Simulation summary

* rhombohedral HfTi2Pb2C2 in R-3m, No. 166: r2SCAN crystal density 9.65 g cm⁻³, E_coh 5.86 eV per atom, N(EF) 0.697 per eV per atom
* tetragonal ordered Mg0.9375Zn0.0625O in P4/mmm, No. 123, n-type carriers: r2SCAN+SOC (PF/τ)_max (300 K) 2.5 ×10¹⁰ W/(m K² s), (PF/τ)_max (600 K) 7.0 ×10¹⁰ W/(m K² s), (PF/τ)_max (900 K) 12 ×10¹⁰ W/(m K² s)
* monoclinic rhodium(III) iodide in C2/m, No. 12: r2SCAN+rVV10 Vzz(Rh) 1.37 ×10²¹ V/m², (Vxx − Vyy)/Vzz at the Rh site 0.04
* RbMnICl2 in P21/m: r2SCAN+U+rVV10 shifted to the HSE06 gap refractive index at 589 nm nearly normal to the ab plane 1.75, n(589 nm) at 4° from the b axis 1.76, na(589 nm) 1.81
* rhombohedral MnGe3Br8 in R-3m, No. 166: r2SCAN+U+rVV10 volume per atom 28.7 Å³/atom
* monoclinic Y2SiO5(11-1)/orthorhombic Ca2Ge(001) heterojunction: r2SCAN+rVV10 with HSE06 band edges valence band offset Ev(Y2SiO5) − Ev(Ca2Ge) -5.50 eV, conduction band offset Ec(Y2SiO5) − Ec(Ca2Ge) 0.362 eV
* P42/nmc ZrO2(001) on R-3m NaHF2(01-12), fit 2: r2SCAN+rVV10 with HSE06 band edges valence band offset Ev(ZrO2) − Ev(NaHF2) 2.99 eV, conduction band offset Ec(ZrO2) − Ec(NaHF2) -0.727 eV
* Ni3Ga2Sb4 in P21/m: r2SCAN+rVV10 crystal density 7.85 g cm⁻³, energy above the lowest-energy combination of other phases 37 meV per atom, E_coh 3.80 eV per atom, N(EF) 0.33 per eV per atom
* 2H-tungsten diselenide, chlorine–hydrogen defect pair (Cl_Se–H_i): r2SCAN binding energy of the complex ((Cl_Se–H_i)^2+ from Cl_Se^+ + H_i^+, positive if bound) -0.46 eV, binding energy of the complex ((Cl_Se–H_i)^+ from Cl_Se^+ + H_i^0, positive if bound) 0.13 eV
* hexagonal Ag2Ga in P-62m, No. 189: MS2 E_form -0.09 eV per atom
* trigonal copper gallium diselenide in P3m1, No. 156: r2SCAN elastic shear modulus 25.0 GPa, Young's modulus (Y) 66.5 GPa, lateral contraction ratio ν 0.33, crystal density 5.47 g cm⁻³, bulk modulus −V(∂P/∂V) 63.9 GPa, universal anisotropy index (5G_V/GR + KV/KR − 6) 0.53 [expt.: CuGaSe2 (chalcopyrite, I-42d): density 5.56 g/cm³, bulk modulus 71 GPa]
* trigonal CsPbScCl6 in P312, No. 149: r2SCAN+rVV10 Vzz(Sc) -0.29 ×10²¹ V/m², (Vxx − Vyy)/Vzz at the Sc site 0.00, size of the Sc NMR quadrupolar coupling CQ 1.55 MHz, highest-frequency Sc NQR line 0.331 MHz, Vzz(Cl) -5.13 ×10²¹ V/m², (Vxx − Vyy)/Vzz at the Cl site 0.59
* Cu2HgGeTeS3 in Cm, holes: r2SCAN+SOC (remark: The undoped crystal's own electrons and holes change the coefficient by 10 μV/K or more up to 10¹⁸ per cm³ at 300 K, up to 10¹⁹ at 600 K and up to 10²⁰ at 900 K, and the second set's often at heavier doping and lower temperature too. Those values, of which some even have their sign reversed, hang on the gap, and on giving electrons and holes the same relaxation time. r2SCAN usually makes a gap too narrow. HSE06 gives these bands a gap of 0.80 eV) thermoelectric power at 900 K and a carrier density of 1e+18 cm⁻³ -102 μV/K, thermoelectric power at 900 K and a carrier density of 1e+19 cm⁻³ -49 μV/K, thermoelectric power at 900 K and a carrier density of 1e+20 cm⁻³ 267 μV/K, thermoelectric power at 900 K and a carrier density of 1e+21 cm⁻³ 167 μV/K
* rhombohedral Ga4BiSb3 in R3m, No. 160: r2SCAN elastic shear modulus 32 GPa, Young's modulus (Y) 79 GPa
* K2CeCdO4 in P2/m: r2SCAN DOS effective mass md* of the conduction band 18 m₀, 300 K effective density of conduction-band states NC 1.9e+21 cm⁻³, gap to the next-higher conduction band 0.19 eV, hole effective mass mh* 2.7 m₀, effective hole mass for density of states calculations 3.2 m₀, effective density of states in the valence band at 300 K 1.4e+20 cm⁻³
* orthorhombic TaNbAuZn in Cmm2, No. 35: r2SCAN Vzz(Ta) 11.2 ×10²¹ V/m², (Vxx − Vyy)/Vzz at the Ta site 0.09, size of the Ta NMR quadrupolar coupling CQ 855 MHz, highest-frequency Ta NQR line 183 MHz, Vzz(Nb) 4.10 ×10²¹ V/m², (Vxx − Vyy)/Vzz at the Nb site 0.48